First-principles data

Task: estimate the DFT-r2SCAN result for Au7Al intermetallic (space group I4/mmm, tetragonal).
Answer: unit-cell volume (Z = 2) 274.4 Å³

Task: estimate the DFT-PBEsol result for CdHgSe2 (space group P-4m2).
Answer: unit cell volume (4 atoms) 113.7 Å³ and volume per atom 28.42 Å³

Task: estimate the DFT-r2SCAN result for manganese hafnium molybdenum nitride (Mn2Hf3MoN3) (space group P4/nmm, tetragonal).
Answer: unit cell volume (18 atoms) 228.8 Å³ and volume per atom 12.71 Å³

Task: estimate the HSE12 result for cobalt iridium germanide (Co6IrGe4) (space group P3m1, trigonal) (remark: doubtful: the cell isn't fully relaxed).
Answer: volume of the conventional unit cell (11 atoms) 148.9 Å³

Task: estimate the MACE-MPA-0 (machine-learned potential) result for HZn2PO5 (space group P-1, triclinic).
Answer: unit cell volume 205.0 Å³ and number of atoms in the cell 18

Q: What does TM give for BaAu3Ga intermetallic (space group I4mm, tetragonal)?
A: The conventional cell volume is 228.5 Å³, the number of formula units Z is 2 and the volume per atom is 22.85 Å³.

Q: What does r²SCAN+SOC give for PdZr2 intermetallic (space group I4/mcm, tetragonal)?
A: The cell volume is 241.8 Å³ and the number of atoms in the cell is 12.

Task: estimate the r²SCAN+rVV10 result for copper(I) sulfide (Cu2S) (space group P4_32_12, tetragonal).
Answer: cell volume V (Z = 4) 172.2 Å³ and volume per atom 14.35 Å³

Task: estimate the DFT-r2SCAN result for TiRuRh2 (space group P4/mmm).
Answer: unit cell volume 55.82 Å³ and number of formula units Z 1

Q: What does DFT-PBEsol give for Mg3PdGa2Al3 (space group P-62m)?
A: The conventional cell volume is 160.1 Å³ and the number of atoms in the cell is 9.

Q: What does DFT-PBEsol give for rock-salt germanium monosulfide (space group Fm-3m, cubic)?
A: The unit cell volume (Z = 4) is 152.0 Å³.

Task: estimate the DFT-r2SCAN result for NaCaLa4Pt6As6 (space group R-3).
Answer: unit cell volume (hexagonal axes) 1202 Å³ and number of formula units Z 3

Q: What does DFT-r2SCAN give for V4AuAlB2 (space group Amm2)?
A: The volume of the conventional unit cell is 202.3 Å³ and the number of formula units Z is 2.

Q: What does PET-OMat-S (machine-learned potential) give for hafnium tin oxide (Hf2SnO6) (space group C2, monoclinic)?
A: The volume of the unit cell (18 atoms) is 428.9 Å³.

Task: estimate the optB88-vdW result for face-centered cubic mercury.
Answer: unit cell volume (4 atoms) 122.3 Å³ and volume per atom 30.58 Å³

Q: What does DFT-r2SCAN give for ThCr2Si2-type LaPd2As2?
A: The cell volume V is 196.5 Å³ and the number of formula units Z is 2.

Task: estimate the DFT-HSE06 result for La2Fe2AlSiC (space group Cm, monoclinic).
Answer: unit cell volume 253.0 Å³ and number of atoms in the cell 14

Q: What does PET-OMAD-S (machine-learned potential) give for Ag5Zn4Al (space group P4/mmm)?
A: The unit cell volume (Z = 1) is 152.8 Å³.

Q: What does Stillinger-Weber (force field) give for Cd2Zn4S3Te2Se (space group Cm, monoclinic)?
A: The unit-cell volume (Z = 2) is 591.7 Å³.

Q: What does r²SCAN+rVV10 give for cesium hexachlorotantalate (CsTaCl6) (space group C2/c, monoclinic)?
A: The conventional cell volume is 900.5 Å³, the number of formula units Z is 4 and the volume per atom is 28.14 Å³.

Task: estimate the DFT-PBEsol result for Mg6SeO5 (space group P31m).
Answer: unit cell volume 162.8 Å³, number of formula units Z 1 and volume per atom 13.57 Å³

Task: estimate the PET-OMat-S (machine-learned potential) result for Ga2Ta3 intermetallic (space group P4/mbm, tetragonal).
Answer: cell volume V (10 atoms) 167.5 Å³

Task: estimate the DFT (LDA) result for KTaO3 (space group Pm-3m).
Answer: cell volume V (5 atoms) 61.46 Å³

Q: What does DFT-r2SCAN give for Y2Pt4Zn3Ga intermetallic (space group P-4m2, tetragonal)?
A: The unit cell volume (10 atoms) is 180.9 Å³.